Simulation summary

Calculations on tetragonal Nb2Hf2GeSi (P4mm) with r2SCAN (remark: without LO-TO splitting) yield a maximum zone-center phonon frequency (no LO-TO splitting) of 372 cm^-1.

Calculations on orthorhombic TlAg2AsS4 (I222) with r2SCAN (remark: without LO-TO splitting) yield a maximum zone-center phonon frequency (no LO-TO splitting) of 390 cm^-1.

With PBEsol, we obtain for half-Heusler MgPtSb ((110) plane strained biaxially by -1%) (remark: without LO-TO splitting) a maximum zone-center phonon frequency (no LO-TO splitting) of 249 cm^-1.

Calculations on triclinic Ga2CrS4 (P-1) with r2SCAN+rVV10 (remark: without LO-TO splitting) yield a maximum zone-center phonon frequency (no LO-TO splitting) of 415 cm^-1.